Simulation summary

r2SCAN predicts that hexagonal Au2Th (#191) has a Drude plasma energy of 4.6 eV, an RMS Fermi speed of 0.60 ×10⁶ m/s, a density of states at the Fermi level for both spins of 0.51 per eV per atom, a total e–ph coupling constant of 0.39, a transport e-ph coupling strength (λtr) of 0.39 and a phonon energy ħω where cumulative λtr(ω) reaches λtr/2 of 8.9 meV. r2SCAN predicts that cubic BaPtSn (#198) has a Drude plasma energy of 2.2 eV, an RMS Fermi speed of 0.54 ×10⁶ m/s, an ω_log of 8.2 meV, an Allen–Dynes root-mean-square phonon frequency ω2 of 11 meV, a λ⟨(ħω)²⟩ of 20 meV² and an energy below which phonons contribute 50% of the EPC constant λ of 8.7 meV. PBEsol predicts that orthorhombic CuEuSn2 (#63) has a spin-resolved plasma frequency ωp (each spin) of 2.1 eV, a per-spin electronic density of states D(EF) of 0.28 per eV per atom, a spin-resolved e–ph coupling parameter, either spin of 0.33 and a spin-resolved λtr (either spin channel) of 0.34. r2SCAN predicts that tetragonal PbPd2Tm2 (#127) has a Drude plasma energy of 4.6 eV, an RMS Fermi speed of 0.61 ×10⁶ m/s, a density of states at the Fermi level for both spins of 0.47 per eV per atom, a total e–ph coupling constant of 0.40, a transport e-ph coupling strength (λtr) of 0.45 and a phonon energy ħω where cumulative λtr(ω) reaches λtr/2 of 8.9 meV. PBEsol + spin-orbit coupling gives Ge5Te6 (R-3m) a Drude plasma energy of 3.6 eV, an RMS Fermi speed of 0.49 ×10⁶ m/s, an ω_log of 8.6 meV, an Allen–Dynes root-mean-square phonon frequency ω2 of 11 meV, a λ⟨(ħω)²⟩ of 80 meV² and an energy below which phonons contribute 50% of the EPC constant λ of 9.1 meV. PBEsol + spin-orbit coupling gives BiPtSe (P213) a Drude plasma energy of 3.3 eV, an RMS Fermi speed of 0.44 ×10⁶ m/s, a density of states at the Fermi level for both spins of 0.50 per eV per atom, a total e–ph coupling constant of 0.52, a transport e-ph coupling strength (λtr) of 0.50 and a phonon energy ħω where cumulative λtr(ω) reaches λtr/2 of 8.7 meV. r2SCAN gives hexagonal LaPdTl (#189) a Drude plasma energy of 3.3 eV, an RMS Fermi speed of 0.35 ×10⁶ m/s, a density of states at the Fermi level for both spins of 0.81 per eV per atom, a total e–ph coupling constant of 0.64, a transport e-ph coupling strength (λtr) of 0.66 and a phonon energy ħω where cumulative λtr(ω) reaches λtr/2 of 9.0 meV. r2SCAN gives tetragonal CuPSiZr (#129) an a-axis plasma energy of 3.7 eV and a c-axis plasma frequency of 2.2 eV. PBEsol + spin-orbit coupling predicts that orthorhombic CaIn2Pt (#63) has a Drude plasma energy of 4.5 eV, an RMS Fermi speed of 0.64 ×10⁶ m/s, an ω_log of 11 meV, an Allen–Dynes root-mean-square phonon frequency ω2 of 14 meV, a λ⟨(ħω)²⟩ of 54 meV² and an energy below which phonons contribute 50% of the EPC constant λ of 12 meV. r2SCAN gives tetragonal Si10VW4 (#139) a Drude plasma energy of 2.7 eV, an RMS Fermi speed of 0.48 ×10⁶ m/s, an ω_log of 30 meV, an Allen–Dynes root-mean-square phonon frequency ω2 of 35 meV, a λ⟨(ħω)²⟩ of 210 meV² and an energy below which phonons contribute 50% of the EPC constant λ of 35 meV. PBEsol predicts that tetragonal As2Cr2Sr (#139) has a spin-resolved plasma frequency ωp (each spin) of 2.1 eV, a per-spin electronic density of states D(EF) of 0.28 per eV per atom, a spin-resolved e–ph coupling parameter, either spin of 0.34 and a spin-resolved λtr (either spin channel) of 0.35. r2SCAN predicts that tetragonal GeTa2 (#140) has an a-axis plasma energy of 3.4 eV and a c-axis plasma frequency of 4.4 eV. r2SCAN predicts that NiAs-type IrSn has an a-axis plasma energy of 7.0 eV and a c-axis plasma frequency of 5.3 eV. PBEsol + spin-orbit coupling gives cubic CHf4N3 (#221) a Drude plasma energy of 7.4 eV, an RMS Fermi speed of 0.96 ×10⁶ m/s, a density of states at the Fermi level for both spins of 0.26 per eV per atom, a total e–ph coupling constant of 0.55, a transport e-ph coupling strength (λtr) of 0.69 and a phonon energy ħω where cumulative λtr(ω) reaches λtr/2 of 21 meV. r2SCAN predicts that tetragonal MgRh4Zn2Zr (#123) has a Drude plasma energy of 4.8 eV, an RMS Fermi speed of 0.61 ×10⁶ m/s, an ω_log of 16 meV, an Allen–Dynes root-mean-square phonon frequency ω2 of 18 meV, a λ⟨(ħω)²⟩ of 59 meV² and an energy below which phonons contribute 50% of the EPC constant λ of 16 meV. r2SCAN gives cubic La4Sb3 (#220) a Drude plasma energy of 2.1 eV, an RMS Fermi speed of 0.21 ×10⁶ m/s, a density of states at the Fermi level for both spins of 1.20 per eV per atom, a total e–ph coupling constant of 0.69, a transport e-ph coupling strength (λtr) of 0.71 and a phonon energy ħω where cumulative λtr(ω) reaches λtr/2 of 9.4 meV. r2SCAN gives tetragonal As3Rh4Sr2Zn (#115) an a-axis plasma energy of 3.7 eV and a c-axis plasma frequency of 3.5 eV. r2SCAN predicts that tetragonal Au2Y (#139) has a Drude plasma energy of 4.9 eV, an RMS Fermi speed of 0.75 ×10⁶ m/s, an ω_log of 9.6 meV, an Allen–Dynes root-mean-square phonon frequency ω2 of 12 meV, a λ⟨(ħω)²⟩ of 34 meV² and an energy below which phonons contribute 50% of the EPC constant λ of 8.5 meV. r2SCAN predicts that hexagonal Al3Ba3Ga2 (#194) has an a-axis plasma energy of 2.8 eV and a c-axis plasma frequency of 2.5 eV.